DFT results

MoZrTiSi6 in P2 by WC → unit cell volume (9 atoms) 130.5 Å³
GaCo9Sc2 in P4/mmm by DFT-LDA (remark: doubtful) → cell volume 134.1 Å³, number of formula units Z 1
Al4Pd2Cu in Cmmm by rev-vdW-DF2 → unit cell volume 213.1 Å³, number of atoms in the cell 14
RuAl2 in Pnma by PET-OMAD-S (machine-learned potential) → cell volume 164.4 Å³, number of atoms in the cell 12
Pt8Ru in P-31m by r2SCAN meta-GGA → cell volume V (9 atoms) 137.1 Å³, volume per atom 15.23 Å³
La3BaO3 in Pm by r2SCAN meta-GGA → unit cell volume 1821 Å³, number of atoms in the cell 70
A15 GaV3 in Pm-3n by rVV10 → cell volume V 110.6 Å³, number of atoms in the cell 8
La3InB in Pm-3m by DFT (PBEsol) → unit cell volume (Z = 1) 145.9 Å³
VNiSi in F-43m by PET-OMat-S (machine-learned potential) → unit cell volume 163.6 Å³, number of atoms in the cell 12, volume per atom 13.63 Å³
BaZrB2O6 in P21/m by r2SCAN meta-GGA → volume of the unit cell 243.2 Å³, number of formula units Z 2
GeAs2S2Te2 in I-4m2 by SevenNet-0 (machine-learned potential) → volume of the unit cell 345.3 Å³, number of formula units Z 2
MgAg2In in Fm-3m by PET-MAD-S 1.6 (machine-learned potential) → unit-cell volume (16 atoms) 301.0 Å³, volume per atom 18.81 Å³
NiMn5Hf4Si2 in Amm2 by r2SCAN meta-GGA → conventional cell volume 357.6 Å³, number of atoms in the cell 24
InSnF7 in P21 by r2SCAN+rVV10 → unit cell volume (Z = 2) 235.6 Å³
Ca3Ir4Ge4 in I-43m by r2SCAN meta-GGA → cell volume 435.8 Å³, number of atoms in the cell 22, volume per atom 19.81 Å³
ordered Ta0.25Nb0.75C in Pm-3m by DFT (PBEsol) → unit cell volume 88.19 Å³, number of atoms in the cell 8
ZnCu2GeSTe3 in Aem2 by r2SCAN meta-GGA → unit cell volume (32 atoms) 798.4 Å³
Ru2CeSi2 in I4/mmm by BEEF-vdW → cell volume V 172.2 Å³, number of atoms in the cell 10
HgPbI2 in R3m by r2SCAN+rVV10 → cell volume V (hexagonal axes, 12 atoms) 500.5 Å³, volume per atom 41.71 Å³
Th3RuAl3Si2 in P-62m by r2SCAN meta-GGA → unit cell volume 190.2 Å³, number of atoms in the cell 9
RhTe6I3 in R-3c by HSE06+D3 → cell volume V (hexagonal axes) 1897 Å³, number of atoms in the cell 60
Mo2VTa3 in P4/mmm by r2SCAN meta-GGA → unit-cell volume (6 atoms) 98.08 Å³
CsRbSiBrI5 in Imm2 by PET-OMat-S+D3(BJ) (machine-learned potential) → unit cell volume (18 atoms) 702.6 Å³, volume per atom 39.03 Å³
Rh2FeTi in P4/mmm by r2SCAN meta-GGA → cell volume V 55.12 Å³, number of formula units Z 1